Crystal  Symmetry  Theory  Result
monoclinic V2Au3P3  C2/m, No. 12  r2SCAN+rVV10  volume of the unit cell 2392 Å³; number of formula units Z 20
trigonal In4PAs2Sb  P3m1, No. 156  PET-MAD-S 1.6 (machine-learned potential)  unit cell volume 233.8 Å³; number of formula units Z 1
orthorhombic PbMg4Se5  Imm2, No. 44  MACE-MPA-0 (machine-learned potential)  conventional cell volume (20 atoms) 588.0 Å³
hexagonal Fe2MnPt  P-6m2, No. 187  r2SCAN meta-GGA  conventional cell volume (4 atoms) 54.91 Å³
triclinic ordered Zr1.5Ti0.5Ta3Si4  P1, No. 1  MACE-MPA-0 (machine-learned potential)  cell volume (18 atoms) 298.5 Å³
cubic AgTaKr2Cl6  Fm-3m, No. 225  r2SCAN meta-GGA  unit-cell volume 1107 Å³; number of formula units Z 4
LiYSn  P-62m  r2SCAN meta-GGA  cell volume (Z = 3) 214.1 Å³; volume per atom 23.79 Å³
tetragonal CaTlSn2  P4/mmm, No. 123  r2SCAN meta-GGA  cell volume V (4 atoms) 108.9 Å³
B3 BeSe  -  r2SCAN-L  unit cell volume 137.8 Å³; number of atoms in the cell 8; volume per atom 17.23 Å³
triclinic ScCrTi2O6  P1, No. 1  r2SCAN+U  cell volume V (Z = 1) 107.4 Å³
Ta2GeSeTe  P3m1  rev-vdW-DF2  unit-cell volume (5 atoms) 111.6 Å³; volume per atom 22.32 Å³
TlNaO  P4/nmm  DFT-LDA  unit cell volume 113.7 Å³; number of formula units Z 2
Cs3RbCl4  Cmmm  PET-OMat-S (machine-learned potential)  unit cell volume 576.2 Å³; number of formula units Z 2; volume per atom 36.02 Å³
tetragonal Sr2ZrSnO6  P4mm, No. 99  GGA-PBEsol  cell volume 137.5 Å³; number of atoms in the cell 10
trigonal Na2SrO2  P-3m1, No. 164  PBEsol+D3(BJ)  conventional cell volume 72.29 Å³; number of atoms in the cell 5
cubic TiMnIr2  Fm-3m, No. 225  r2SCAN+rVV10  unit-cell volume (16 atoms) 229.4 Å³